Formula  Symmetry  Case  Functional  Remark  Result
CaGeSeO6  P-31c  at 600 K  r2SCAN  -  lattice thermal conductivity (κ$_{l}$) along [100] 7.8 W/(m·K); lattice thermal conductivity along [010] 7.8 W/(m·K); lattice thermal conductivity κ$_{l}$ in the c direction 3.2 W/(m·K)
MnMgAsO$_{6}$  P$\bar{3}$1c, No. 163  at a temperature of 600 K  r²SCAN+U  metallic, and in good metals electrons carry most of the heat; the lattice part leaves out scattering by electrons, so may be too high  lattice component of thermal conductivity (κ$_{l}$) 3.9 W/(m·K); isotopically pure lattice thermal conductivity 3.9 W/(m·K); polycrystalline lattice thermal conductivity (100 nm grain size) 3.3 W/(m·K); lattice component of thermal diffusivity 1.0 mm²/s; C$_{V}$ 3.81 MJ/(m³ K); heat-capacity-weighted anharmonic linewidth (% of frequency) 3.9
SnGa$_{4}$Sb$_{2}$Te  I$\bar{4}$2m, No. 121  at a temperature of 300 K  r²SCAN+rVV10  -  lattice thermal conductivity (κ$_{l}$) along [100] 15 W/(m·K); lattice thermal conductivity along [010] 15 W/(m·K); lattice thermal conductivity κ$_{l}$ in the c direction 13 W/(m·K)
Rh$_{5}$Ta$_{4}$Sb$_{5}$  I$\bar{4}$, No. 82  at a temperature of 300 K  r2SCAN  -  lattice thermal conductivity (κ$_{l}$) along [100] 12 W/(m·K); lattice thermal conductivity along [010] 12 W/(m·K); lattice thermal conductivity κ$_{l}$ in the c direction 12 W/(m·K)
ReNa$_{2}$O$_{3}$  P6$_{3}$/mcm, No. 193  at a temperature of 600 K  r2SCAN  -  lattice component of thermal conductivity (κ$_{l}$) 1.7 W/(m·K); isotopically pure lattice thermal conductivity 1.7 W/(m·K); polycrystalline lattice thermal conductivity (100 nm grain size) 1.4 W/(m·K); lattice component of thermal diffusivity 0.58 mm²/s; C$_{V}$ 2.88 MJ/(m³ K); heat-capacity-weighted anharmonic linewidth (% of frequency) 7.3
GaTaO4  Pna21  at 300 K  r2SCAN  -  lattice thermal conductivity (κ$_{l}$) along [100] 3.2 W/(m·K); lattice thermal conductivity along [010] 4.7 W/(m·K); lattice thermal conductivity κ$_{l}$ in the c direction 4.9 W/(m·K)
SrGa2P2  P63/mmc  at 300 K  r2SCAN  -  lattice thermal conductivity (κ$_{l}$) along [100] 12 W/(m·K); lattice thermal conductivity along [010] 12 W/(m·K); lattice thermal conductivity κ$_{l}$ in the c direction 7.5 W/(m·K)
TaOF$_{3}$ (tantalum oxide trifluoride)  Cmcm, No. 63  at a temperature of 600 K  r²SCAN+rVV10  -  lattice component of thermal conductivity (κ$_{l}$) 3.1 W/(m·K); isotopically pure lattice thermal conductivity 3.1 W/(m·K); polycrystalline lattice thermal conductivity (100 nm grain size) 3.0 W/(m·K); lattice component of thermal diffusivity 1.0 mm²/s; C$_{V}$ 3.02 MJ/(m³ K); heat-capacity-weighted anharmonic linewidth (% of frequency) 7.6
In$_{2}$Ra$_{3}$O$_{5}$Cl$_{2}$  I4/mmm, No. 139  at a temperature of 300 K  r2SCAN  -  lattice component of thermal conductivity (κ$_{l}$) 2.2 W/(m·K); isotopically pure lattice thermal conductivity 2.2 W/(m·K); polycrystalline lattice thermal conductivity (100 nm grain size) 1.7 W/(m·K); lattice component of thermal diffusivity 1.2 mm²/s; C$_{V}$ 1.86 MJ/(m³ K); heat-capacity-weighted anharmonic linewidth (% of frequency) 4.1
Y2ZnO4  C2/m  at 300 K  r2SCAN  -  lattice thermal conductivity (κ$_{l}$) along [100] 2.3 W/(m·K); lattice thermal conductivity along [010] 1.8 W/(m·K); lattice thermal conductivity κ$_{l}$ in the c direction 2.5 W/(m·K)
BaNi2V2O8  R-3  at 300 K  r²SCAN+U  -  lattice component of thermal conductivity (κ$_{l}$) 3.6 W/(m·K); isotopically pure lattice thermal conductivity 3.6 W/(m·K); polycrystalline lattice thermal conductivity (100 nm grain size) 2.8 W/(m·K); lattice component of thermal diffusivity 1.5 mm²/s; C$_{V}$ 2.46 MJ/(m³ K); heat-capacity-weighted anharmonic linewidth (% of frequency) 2.4
SmRbO$_{2}$  R$\bar{3}$m, No. 166  at a temperature of 600 K  r2SCAN  -  lattice thermal conductivity (κ$_{l}$) along [100] 3.5 W/(m·K); lattice thermal conductivity along [010] 3.5 W/(m·K); lattice thermal conductivity κ$_{l}$ in the c direction 1.6 W/(m·K)